Computed values

## CdHg₂Se₂Te (space group Imm2)
PET-OMat-S (machine-learned potential) results
unit cell volume (12 atoms): 390.7 Å³

## TaNiP2 (space group Pnma)
r2SCAN results
unit cell volume: 218.2 Å³
number of atoms in the cell: 16

## BaLaO₂ (space group R3̄m)
r2SCAN results
conventional cell volume (hexagonal axes, Z = 24): 2132 Å³
volume per atom: 22.21 Å³

## CaGd₂O₄ (space group Fd3̄m)
r2SCAN results
cell volume V (56 atoms): 922.3 Å³

## α-LiAlO₂
revPBE results
cell volume V (hexagonal axes, Z = 3): 101.7 Å³

## Cu12Sb3AsS16 (space group Amm2)
r2SCAN results
unit cell volume (Z = 2): 1219 Å³

## Tl3NbSe4 (space group I-43m)
r2SCAN results
cell volume V (Z = 2): 503.7 Å³

## Ba₂La₃Ti₂Nb₂O₁₅ (space group P3̄c1)
r2SCAN results
unit cell volume (Z = 2): 643.7 Å³

## In3GaSb4 (space group I-42m)
PET-MAD-S 1.6 (machine-learned potential) results
unit cell volume: 1068 Å³
number of formula units Z: 4

## Li₄PH (space group I4₁/a)
PBE+D3 results
volume of the conventional unit cell: 326.8 Å³
number of atoms in the cell: 24

## LaAu (space group Pnma)
PET-MAD-S 1.6 (machine-learned potential) results
unit cell volume (Z = 4): 220.0 Å³

## MgCdZn₆O₈ (space group Imm2)
PBEsol results
unit-cell volume: 412.9 Å³
number of formula units Z: 2

## Cd3BeTe4 (space group P-43m)
r2SCAN0 results
conventional cell volume (Z = 1): 250.0 Å³

## CoGa₂VTe₆ (space group P3̄m1)
HSE06+D3 results
cell volume (Z = 1): 261.6 Å³

## K2PtCl6-type Rb₂TiCl₆
LDA results
conventional cell volume (36 atoms): 877.4 Å³

## MgTe₂O₅ (space group Pbcn)
r2SCAN+rVV10 results
unit cell volume: 458.6 Å³
number of atoms in the cell: 32

## ZrSiO₄ (space group I4̄m2)
rigid-ion Morse (force field) results
unit cell volume: 292.5 Å³
number of atoms in the cell: 12

## La (space group R-3m)
r2SCAN results
cell volume (hexagonal axes): 337.5 Å³
number of atoms in the cell: 9

## tetragonal BaC2 (space group I4/mmm)
BLYP results
unit cell volume: 146.0 Å³
number of formula units Z: 2

## Si3C2Ge (space group P3m1)
PET-MAD-S 1.6 (machine-learned potential) results
unit cell volume: 78.74 Å³
number of atoms in the cell: 6

## Fe3Co10Ni (space group P3m1)
SevenNet-l3i5 (machine-learned potential) results
volume of the conventional unit cell (Z = 1): 145.2 Å³

## Cs₂KOCl (space group P4/mmm)
r2SCAN+D4 results
unit-cell volume: 170.9 Å³
number of formula units Z: 1
volume per atom: 34.18 Å³

## Cu₃Al (space group Pmmn)
r2SCAN results
cell volume: 96.32 Å³
number of formula units Z: 2
volume per atom: 12.04 Å³

## delafossite CuCoO2 (space group R-3m)
SG4 results
unit cell volume (hexagonal axes): 115.9 Å³
number of atoms in the cell: 12
volume per atom: 9.655 Å³